First-principles data

r2SCAN gives Zn₃S₂Se in R3 a unit-cell volume (hexagonal axes) of 741.1 Å³ and a number of formula units Z of 6.
rev-vdW-DF2 predicts that InAl3N2As2 in P3m1 has a unit-cell volume of 142.5 Å³ and a number of atoms in the cell of 8.
r2SCAN+rVV10 gives CaSn₃Ta₂O₁₂ in C2/c a unit-cell volume (72 atoms) of 881.3 Å³.
PBEsol gives Ru₂GaBi in P2₁ a unit-cell volume of 131.6 Å³, a number of atoms in the cell of 8 and a volume per atom of 16.44 Å³.
LAK predicts that Mn5Si3-type Zr₅Si₃ has a unit-cell volume (Z = 2) of 317.0 Å³.
r2SCAN predicts that Ti3Au2B4 in P-3m1 has a unit-cell volume (9 atoms) of 103.8 Å³.
MS-PBEl gives Mo₂B in P3̄1m a unit-cell volume (9 atoms) of 117.3 Å³.
PBE+D3(BJ) predicts that MgZn₃O₄ in Cm has a unit-cell volume (32 atoms) of 388.5 Å³.
HSE06 predicts that MgRhPdZn in F-43m has a unit-cell volume of 228.8 Å³ and a number of formula units Z of 4.
r2SCAN predicts that Y₂Cu₂O₅ in P4₂/m has a unit-cell volume of 212.3 Å³, a number of atoms in the cell of 18 and a volume per atom of 11.80 Å³.
OFR2 predicts that CaGa2As2O7 in R32 has a unit-cell volume (hexagonal axes) of 543.9 Å³, a number of atoms in the cell of 36 and a volume per atom of 15.11 Å³.
r2SCAN predicts that Sc₅In in Cmmm has a unit-cell volume (Z = 2) of 286.2 Å³.